DFT results

Formula	Space group	Case	Method	Remark	Total energy minus that of the P3m1 configuration in which 20% of pairs are unlike [meV atom⁻¹]
cadmium magnesium zinc sulfide CdMg2ZnS4	P3m1, No. 156	P3m1 chemical order, 10% hetero-pairs	revTPSS	doubtful: it includes the strain energy of another functional's geometry	0.786